Simulation summary

CsPbTaO$_4$ (space group P2$_1$/m) / r2SCAN+rVV10 / main component V$_{zz}$ of the EFG tensor at Cs -9.61 ×10²¹ V/m² / electric field gradient asymmetry η at the cesium nucleus 0.70 / Cs NQCC (absolute value) 0.797 MHz / max. NQR freq. (Cs) 0.162 MHz / main component V$_{zz}$ of the EFG tensor at Pb -31.9 ×10²¹ V/m² / electric field gradient asymmetry η at the lead nucleus 0.39
Y$_2$CoPt$_4$Ge$_3$ (space group P$\bar{4}$m2) / r2SCAN / main component V$_{zz}$ of the EFG tensor at Y 1.77 ×10²¹ V/m² / electric field gradient asymmetry η at the yttrium nucleus 0.65 / electric field gradient asymmetry η at the cobalt nucleus 0.00
Ba4As2P (space group I-42d) / r2SCAN+rVV10 / main component V$_{zz}$ of the EFG tensor at Ba -6.85 ×10²¹ V/m² / electric field gradient asymmetry η at the barium nucleus 0.17 / Ba NQCC (absolute value) 39.1 MHz / max. NQR freq. (Ba) 19.7 MHz / main component V$_{zz}$ of the EFG tensor at As -1.98 ×10²¹ V/m² / electric field gradient asymmetry η at the arsenic nucleus 0.18
C12H12Cl3N2Sb (space group P-1) / r2SCAN+rVV10 / main component V$_{zz}$ of the EFG tensor at Sb -16.0 ×10²¹ V/m² / electric field gradient asymmetry η at the antimony nucleus 0.48 / Sb NQCC (absolute value) 210 MHz / max. NQR freq. (Sb) 60.4 MHz
Ba$_3$NpS$_6$ (space group R$\bar{3}$c) / r2SCAN+rVV10 / main component V$_{zz}$ of the EFG tensor at Ba -8.24 ×10²¹ V/m² / electric field gradient asymmetry η at the barium nucleus 0.24 / Ba NQCC (absolute value) 47.0 MHz / max. NQR freq. (Ba) 23.7 MHz / main component V$_{zz}$ of the EFG tensor at S 1.70 ×10²¹ V/m² / electric field gradient asymmetry η at the sulfur nucleus 0.98
Cs$_2$Sr$_2$BiAs (space group P4mm) / r2SCAN+rVV10 / main component V$_{zz}$ of the EFG tensor at Sr -4.37 ×10²¹ V/m² / electric field gradient asymmetry η at the strontium nucleus 0.70 / Sr NQCC (absolute value) 32.2 MHz / max. NQR freq. (Sr) 5.15 MHz / main component V$_{zz}$ of the EFG tensor at Bi 13.6 ×10²¹ V/m² / electric field gradient asymmetry η at the bismuth nucleus 0.00
Ba2AgO3 (space group Immm) / r2SCAN / main component V$_{zz}$ of the EFG tensor at Ag 16.6 ×10²¹ V/m² / electric field gradient asymmetry η at the silver nucleus 0.32 / main component V$_{zz}$ of the EFG tensor at Ba 1.65 ×10²¹ V/m² / electric field gradient asymmetry η at the barium nucleus 0.41 / Ba NQCC (absolute value) 9.43 MHz / max. NQR freq. (Ba) 4.85 MHz
LiUTiS$_4$ (space group Imma) / r2SCAN / main component V$_{zz}$ of the EFG tensor at Li -0.04 ×10²¹ V/m² / main component V$_{zz}$ of the EFG tensor at Ti -3.68 ×10²¹ V/m² / electric field gradient asymmetry η at the titanium nucleus 0.22 / Ti NQCC (absolute value) 22.0 MHz / max. NQR freq. (Ti) 4.69 MHz
Co$_2$FeGeO$_6$ (space group R3) / r2SCAN+U / main component V$_{zz}$ of the EFG tensor at Fe 1.42 ×10²¹ V/m² / electric field gradient asymmetry η at the iron nucleus 0.00 / main component V$_{zz}$ of the EFG tensor at Ge 1.83 ×10²¹ V/m² / electric field gradient asymmetry η at the germanium nucleus 0.00 / Ge NQCC (absolute value) 8.68 MHz / max. NQR freq. (Ge) 1.45 MHz
PbNb$_3$S$_6$ (space group P6$_3$/mcm) / r2SCAN / main component V$_{zz}$ of the EFG tensor at Pb -7.05 ×10²¹ V/m² / electric field gradient asymmetry η at the lead nucleus 0.00 / main component V$_{zz}$ of the EFG tensor at S 2.22 ×10²¹ V/m² / electric field gradient asymmetry η at the sulfur nucleus 0.88 / S NQCC (absolute value) 3.73 MHz / max. NQR freq. (S) 2.09 MHz
Zr$_4$CoNiP$_2$ (space group Pm) / r2SCAN / main component V$_{zz}$ of the EFG tensor at Co -1.49 ×10²¹ V/m² / electric field gradient asymmetry η at the cobalt nucleus 0.79 / Co NQCC (absolute value) 15.2 MHz / max. NQR freq. (Co) 3.04 MHz / main component V$_{zz}$ of the EFG tensor at Ni 1.83 ×10²¹ V/m² / electric field gradient asymmetry η at the nickel nucleus 0.63
SrCu$_6$Al (space group Immm) / r2SCAN / main component V$_{zz}$ of the EFG tensor at Sr 5.74 ×10²¹ V/m² / electric field gradient asymmetry η at the strontium nucleus 0.96 / Sr NQCC (absolute value) 42.3 MHz / max. NQR freq. (Sr) 6.49 MHz / main component V$_{zz}$ of the EFG tensor at Al 1.80 ×10²¹ V/m² / electric field gradient asymmetry η at the aluminum nucleus 0.89
Sc$_2$Ti$_4$Zn$_3$N$_3$ (space group C2/c) / r2SCAN / main component V$_{zz}$ of the EFG tensor at Sc 2.64 ×10²¹ V/m² / electric field gradient asymmetry η at the scandium nucleus 0.13 / Sc NQCC (absolute value) 14.1 MHz / max. NQR freq. (Sc) 3.01 MHz
Sr$_2$Cu$_2$ZrS$_5$ (space group C2/m) / r2SCAN / main component V$_{zz}$ of the EFG tensor at Sr 4.97 ×10²¹ V/m² / electric field gradient asymmetry η at the strontium nucleus 0.37 / Sr NQCC (absolute value) 36.7 MHz / max. NQR freq. (Sr) 6.05 MHz / main component V$_{zz}$ of the EFG tensor at Cu 2.07 ×10²¹ V/m² / electric field gradient asymmetry η at the copper nucleus 0.26
Y$_{10}$Ga$_3$Sb$_3$ (space group P$\bar{6}$2m) / r2SCAN / main component V$_{zz}$ of the EFG tensor at Ga 6.16 ×10²¹ V/m² / electric field gradient asymmetry η at the gallium nucleus 0.20 / Ga NQCC (absolute value) 25.5 MHz / max. NQR freq. (Ga) 12.8 MHz / main component V$_{zz}$ of the EFG tensor at Sb 10.0 ×10²¹ V/m² / electric field gradient asymmetry η at the antimony nucleus 0.39
YCr$_2$Mn$_{10}$ (space group Cmcm) / r2SCAN / main component V$_{zz}$ of the EFG tensor at Y 1.08 ×10²¹ V/m² / electric field gradient asymmetry η at the yttrium nucleus 0.03 / main component V$_{zz}$ of the EFG tensor at Cr 1.93 ×10²¹ V/m² / electric field gradient asymmetry η at the chromium nucleus 0.47 / Cr NQCC (absolute value) 6.99 MHz / max. NQR freq. (Cr) 3.62 MHz